formula, space group, method, result
strontium calcium sulfide (Sr4CaS5), "I4/mmm, No. 139", r2SCAN meta-GGA, cell volume V 536.4 Å³; number of formula units Z 2
GeSi3C4, "Cm, No. 8", PET-MAD-S 1.6 (machine-learned potential), cell volume V 172.1 Å³; number of formula units Z 2
rhodium iridium oxide (RhIrO4), "Cmmm, No. 65", r2SCAN meta-GGA, cell volume V 127.1 Å³; number of atoms in the cell 12
TlCuCdS2, P2/c, r2SCAN+rVV10, cell volume V 241.4 Å³; number of atoms in the cell 10
Ag3ClI2, "Imm2, No. 44", SCAN+rVV10, cell volume V (12 atoms) 373.1 Å³; volume per atom 31.09 Å³
ε-Cu3Sn, "Pmmn, No. 59", MACE-MPA-0 (machine-learned potential), cell volume V (Z = 2) 115.4 Å³
Mg-Pt-Ni compound MgPt2Ni, "C2/m, No. 12", MACE-MPA-0 (machine-learned potential), cell volume V (8 atoms) 115.3 Å³
LiZnPO4·H2O, Pca21, r2SCAN meta-GGA, cell volume V 824.0 Å³; number of atoms in the cell 80
ZrTi2AgN, P4/mmm, PET-MAD-S 1.6 (machine-learned potential), cell volume V (5 atoms) 76.28 Å³
Li2Ta2Se3S, "P3m1, No. 156", r2SCAN meta-GGA, cell volume V (8 atoms) 139.3 Å³; volume per atom 17.41 Å³
Sr-Mg-In-Ga compound SrMg6InGa, "P4mm, No. 99", SCAN, cell volume V 219.3 Å³; number of formula units Z 1
K2Li2SSe, P4mm, PET-OMAD-S (machine-learned potential), cell volume V 134.1 Å³; number of formula units Z 1
ZrTaAs, I4/mmm, r2SCAN meta-GGA, cell volume V 220.8 Å³; number of atoms in the cell 12; volume per atom 18.40 Å³
quartz-type BeF2, "P3_121, No. 152", DFT (PBE), cell volume V 107.6 Å³; number of atoms in the cell 9; volume per atom 11.96 Å³
Pd-Ni compound PdNi4, "R-3m, No. 166", MACE-MPA-0 (machine-learned potential), "cell volume V (hexagonal axes, Z = 3) 179.7 Å³"
BaNiSiGe, "Pm, No. 6", HSE06 hybrid DFT, cell volume V (8 atoms) 167.1 Å³
Th-Pd-Sn compound ThPdSn, "Pnma, No. 62", DFT-LDA, cell volume V 268.4 Å³; number of formula units Z 4
potassium cadmium arsenide (K4CdAs2), "R-3m, No. 166", DFT (PBEsol), cell volume V (hexagonal axes) 787.8 Å³; number of formula units Z 3
CoBr2Cl2, "P-3m1, No. 164", r2SCAN+rVV10, cell volume V (Z = 1) 124.1 Å³
lanthanum nickel manganese germanide (La2Ni3MnGe4), "P-4m2, No. 115", r2SCAN meta-GGA, cell volume V (10 atoms) 176.9 Å³
La-Cu-Ni compound La2CuNi2, "Immm, No. 71", r2SCAN+rVV10, cell volume V (10 atoms) 192.3 Å³
cadmium zinc oxide (CdZnO2), "P3m1, No. 156", DFT (PBE), cell volume V (12 atoms) 173.6 Å³; volume per atom 14.47 Å³
Fe2Co5Cu3, P3m1, DFT (PBEsol), cell volume V 107.7 Å³; number of atoms in the cell 10
rhenium gallium carbide (Re2GaC), "C2/m, No. 12", r2SCAN meta-GGA, cell volume V 200.9 Å³; number of atoms in the cell 16; volume per atom 12.55 Å³